First-principles data

ordered AgInTe1.5S0.5 (C2) was studied in PBEsol, where its energy of mixing ΔE_mix (reference states: AgInTe2 and AgInS2, both in space group I-42d) equals 14.16 meV/atom.